r²SCAN predicts that Ti2Ni2RhPtAl2 [P-4m2] has a magnetic moment of 0.00 μB per formula unit.